DFT results

CaInGa6 (Pmm2); r²SCAN; plasma frequency: 5.55 eV; Fermi-surface rms average of vF: 9.22 ×10⁵ m/s; product of electrical resistivity ρ and carrier mean free path λ: 15.6 ×10⁻¹⁶ Ω m²; minimum plasma energy ħω_p: 4.08 eV; highest plasma frequency ωp in any direction: 6.19 eV; ρλ along the most favorable axis: 12.2 ×10⁻¹⁶ Ω m²
BiCrNbO6 (Cmm2), evaluated at temperature T = 600 K; r²SCAN+U; cutoff frequency for 50% of the phonon heat transport: 74 cm^-1; cutoff frequency for 90% of the phonon heat transport: 314 cm^-1